Calculated properties

At the r²SCAN, with independent particles level, Ag₃TiSe₄ (space group P-43m, #215) shows a film extinction coefficient at 193 nm of 0.98 and a film refractive index at 193 nm of 1.87.
At the DFT-r2SCAN level, Gd₃BiO₃ (space group C2/m, #12) shows a mean force-constant self-term for Gd of 168 N/m, a mean force-constant self-term for Bi of 87 N/m and a mean force-constant self-term for O of 132 N/m.
According to DFT-HSE06, a substitutional indium atom neighboring a substitutional tin atom (InGe–SnGe) in diamond-cubic Ge (remark: shallow levels aren't counted) has an equilibrium charge state over the whole gap of -1 e.
According to DFT-r2SCAN, Pd₂AuCd₈ (space group Immm, #71) has a bulk modulus of 87 GPa.
According to DFT-PBEsol, Li2SrI4 (space group C2/m) (remark: without LO-TO splitting) has an ω_max(Γ) of 312 cm-1.
At the r²SCAN+rVV10 with HSE06 band edges level, a tetragonal PbTiO₃(100)/rhombohedral SbI₃(01-12) stack shows a valence-band offset (PbTiO₃ minus SbI₃) of 0.17 eV and a conduction-band offset (PbTiO₃ minus SbI₃) of 0.84 eV.
According to MACE-MPA-0 (machine-learned potential), NbRh2Al6 (space group Fmmm) has a modulus of rigidity (Hill average) of 32.26 GPa, a Hill-averaged Young's modulus of 90.30 GPa, a ν (Hill average) of 0.400, an isotropic aggregate V_P of 5.775 km/s, a transverse elastic wave velocity in the polycrystal of 2.363 km/s and a Debye temperature (elastic) of 325.0 K.
At the DFT-PBEsol level, AuNiGa2 (space group P3m1) shows a volumetric mass density of 10.95 g/cc, a nearest-neighbor distance averaged over all atoms of 2.551 Å, an a-axis lattice constant of 2.901 Å, a unit-cell edge length c of 8.224 Å and a mean distance between the Ga site and its first-shell neighbors of 2.750 Å.
At the DFT-HSE06 level, CsPbCl₅ (space group Immm, #71) shows a computed E_g^dir of 2.31 eV, a computed band gap including spin-orbit coupling of 2.24 eV and a computed minimum vertical band gap in the presence of SOC of 2.34 eV.
At the r²SCAN+rVV10 level, Cs₂Cu₂Sb₂Se₅ (space group P-1, #2) shows an average Bader volume of Cs of 38.3 Å³, an average Bader volume of Cu of 13.8 Å³, an average Bader volume of Sb of 26.8 Å³ and an average Bader volume of Se of 34.8 Å³.
According to r²SCAN shifted to the HSE06 gap, Rb₃LaV₂O₈ (space group P2₁/m, #11) has a refractive index n_b at 589 nm of 1.88, a refractive index at 589 nm for light polarized at 17° to a of 1.88 and a refractive index at 589 nm at 16° to the c axis of 1.90.
At the DFT-HSE06 level, CuAgCoBr₄ (space group I-4, #82) (+3% [110] uniaxial strain, lateral dimensions fixed) shows a maximum local spin moment of 2.661 Bohr magnetons.
According to DFT-PBEsol, BaSrSb (space group P4/nmm, #129) has a density of states N(E) averaged over approximately E_F ± 0.2 eV of 1.616 states/eV per atom, a Drude plasma energy ħω_p averaged over directions of 2.219 eV, a Drude plasma frequency for light polarized in the basal plane of 1.840 eV, a product of resistivity and electron mean free path, averaged over directions of 21.64 10⁻¹⁶ Ω m², a resistivity–mean free path product in the basal plane of 30.38 10⁻¹⁶ Ω m² and a ρλ along the c-axis of 13.73 10⁻¹⁶ Ω m².
According to DFT-r2SCAN, ZrTi₅C₃ (space group C2/m, #12) has a cell volume per atom of 14 Å3/atom.
At the DFT-HSE06 level, HfTiMo2N2 (space group Pm) (+6.75% shear strain between [001] and [010]) shows a computed band gap of 0.0 eV.
According to r²SCAN with spin–orbit coupling, Lu₂FeGa₈ (space group P4/mmm, #123) has an orbital moment per Fe atom (M ∥ a) of 0.067 Bohr magnetons.
According to DFT-r2SCAN, La2Rh4Ga3 (space group Cmce) has a PDOS(E_F) of lanthanum 5d orbitals per eV per atom of La of 0.37, a PDOS(E_F) of lanthanum 4f orbitals per eV per atom of La of 0.054, a PDOS(E_F) of rhodium 4d orbitals per eV per atom of Rh of 0.32, a PDOS(E_F) of gallium 4s orbitals per eV per atom of Ga of 0.056 and a PDOS(E_F) of gallium 4p orbitals per eV per atom of Ga of 0.32.
According to r²SCAN+rVV10, Tl₃Cr₂PuSe₆ (space group C2/m, #12) has a resistivity–mean free path product along the worst axis of 334 ×10⁻¹⁶ Ω m² and a spin polarization of the current of 100 %.
At the DFT-r2SCAN level, CaAu₄Zn₆ (space group P-6m2, #187) shows a volume-normalized absorption cross section of a small nanosphere in water (400–700 nm) of 13 μm²/μm³ and a volume-normalized absorption cross section of a small nanosphere in water (700–1350 nm) of 2.0 μm²/μm³.
According to DFT-r2SCAN, the (11-22) surface of SmGa2 (space group P6/mmm) has a vacuum work function of 3.9 eV.
According to r²SCAN+rVV10, Cs₂ReI₄Br₂ (space group C2/m, #12) has a conduction-band density-of-states effective mass of 6.7 m_0, an effective density of states for electrons at T = 300 K of 4.3e+20 per cm³, an E(next same-spin CB) − E(lowest CB) of 0.01 eV, an effective mass of holes of 1.2 m_0, a m*_DOS,h of 2.2 m_0 and a N_V (300 K) of 8e+19 per cm³.
According to DFT-r2SCAN, La₂NiPdSb₂ (space group P-6m2, #187) has an average Bader volume of La of 22.7 Å³, an average Bader volume of Ni of 19.1 Å³, an average Bader volume of Pd of 23.3 Å³ and an average Bader volume of Sb of 30.3 Å³.
According to r²SCAN+rVV10, La5As4Se (space group C2/m) has an EFG V_zz (Se) of 1.08 ×10²¹ V/m² and a quadrupole asymmetry parameter for selenium of 0.48.
According to DFT-r2SCAN, MnNi₇ (space group Fm-3m, #225) has a magnetic polarization J of 1.15 T and a spin polarization P at the Fermi energy of -67 %.